Calculated properties

compound  space group  method  result
Mg1 Rh1 Sn3  C2/m  r2SCAN  interband ε2 at 0.5 eV 65; interband ε2 at 0.75 eV 50; interband ε2 at 1 eV 50; interband ε2 at 1.25 eV 38; interband ε2 at 1.5 eV 28; interband ε2 at 2 eV 25
Br12 Rh1 S2  R-3m  r²SCAN+rVV10  interband ε2 at 3 eV 10; interband ε2 at 5 eV 4.4
B2 Hf1 Ni2  I4/mmm  r2SCAN  interband ε2 at 3 eV 10; interband ε2 at 5 eV 7.3
RuRhSi2  Cm  r2SCAN  interband ε2 at 0.5 eV 10; interband ε2 at 0.75 eV 20; interband ε2 at 1 eV 21; interband ε2 at 1.25 eV 16; interband ε2 at 1.5 eV 17; interband ε2 at 2 eV 14
Cr2 Fe1 Ni9  P4/mmm  r2SCAN  interband ε2 at 0.5 eV 82; interband ε2 at 0.75 eV 63; interband ε2 at 1 eV 45; interband ε2 at 1.25 eV 43; interband ε2 at 1.5 eV 38; interband ε2 at 2 eV 30
Sb1 Se3 Sn2  Immm  r²SCAN+rVV10  interband ε2 at 0.5 eV 49; interband ε2 at 0.75 eV 36; interband ε2 at 1 eV 33; interband ε2 at 1.25 eV 33; interband ε2 at 1.5 eV 35; interband ε2 at 2 eV 45
Ti5MoC6  C2/m  r2SCAN  interband ε2 at 0.5 eV 30; interband ε2 at 0.75 eV 28; interband ε2 at 1 eV 15; interband ε2 at 1.25 eV 12; interband ε2 at 1.5 eV 11; interband ε2 at 2 eV 15
Sr1 Te3  P4/mmm  r²SCAN+rVV10  interband ε2 at 0.5 eV 3.4; interband ε2 at 0.75 eV 0.91; interband ε2 at 1 eV 0.39; interband ε2 at 1.25 eV 0.21; interband ε2 at 1.5 eV 0.14; interband ε2 at 2 eV 0.63
Ga1 Ge3 Hf2  Amm2  r2SCAN  interband ε2 at 3 eV 23; interband ε2 at 5 eV 13
Pd5 Si1 Zn1  P4/mmm  r2SCAN  interband ε2 at 0.5 eV 34; interband ε2 at 0.75 eV 24; interband ε2 at 1 eV 21; interband ε2 at 1.25 eV 19; interband ε2 at 1.5 eV 20; interband ε2 at 2 eV 20
Ca1 Cu2 Mg3  P6/mmm  r2SCAN  interband ε2 at 3 eV 4.1; interband ε2 at 5 eV 3.0
Cu1 Zn8  I4/mmm  r2SCAN  interband ε2 at 3 eV 4.7; interband ε2 at 5 eV 3.0